| Formula | Space group | Method | Volume of the conventional unit cell (Z = 1) [Å³] |
|---|---|---|---|
| Eu2O2Se | P-3m1 | SevenNet-l3i5 (machine-learned potential) | 97.14 |